Compound & Space group & Functional & Result \\
\hline
Mg5RhCu4 & P4/mmm & r²SCAN & E above hull 61 meV atom⁻¹; cohesion energy 3.11 eV atom⁻¹; Fermi-level density of states 0.29 per eV per atom; unrenormalised electronic heat capacity coefficient 6.9 mJ/(mol K²); density 5.26 g/cc \\
MnNi12Sn3 & P4/mmm & r²SCAN & E above hull 19 meV atom⁻¹; cohesion energy 4.44 eV atom⁻¹; Fermi-level density of states 0.65 per eV per atom; unrenormalised electronic heat capacity coefficient 24.5 mJ/(mol K²); density 9.46 g/cc; ΔEf with SOC -0.132 eV atom⁻¹ \\
monoclinic cerium plutonium tantalum nitride Ce3Pu2TaN6 & C2/m & r²SCAN & E above hull 27 meV atom⁻¹; cohesion energy 6.19 eV atom⁻¹; Fermi-level density of states 0.67 per eV per atom; unrenormalised electronic heat capacity coefficient 19.0 mJ/(mol K²); density 11.19 g/cc; ΔEf with SOC -1.611 eV atom⁻¹ \\
tetragonal yttrium rhodium boride YRh2B2 & I4/mmm & r²SCAN & E above hull 39 meV atom⁻¹; cohesion energy 6.22 eV atom⁻¹; Fermi-level density of states 0.25 per eV per atom; unrenormalised electronic heat capacity coefficient 2.95 mJ/(mol K²); density 7.65 g/cc \\